DFT results

r²SCAN predicts that BaCuMnF6 in P-31c (remark: another spin order may be lower) has a net moment per formula unit of 4.00 μB.

r²SCAN+rVV10 predicts that copper aluminum ditelluride in P-4m2 has a net moment per formula unit of 0.00 μB.